Calculated properties

Within r²SCAN, La2PdCuAs2O2 in P-4m2 is found to have an absorption cross section per unit volume of a small sphere in water from 400 to 700 nm of 8.3 μm²/μm³ and an absorption cross section per unit volume of a small sphere in water from 700 to 1350 nm of 16 μm²/μm³.

the Ti-Ta-Nb compound TiTa3Nb4 in P4/mmm was studied in r²SCAN, where its absorption cross section per unit volume of a small sphere in water from 400 to 700 nm equals 16 μm²/μm³ and its absorption cross section per unit volume of a small sphere in water from 700 to 1350 nm equals 4.2 μm²/μm³.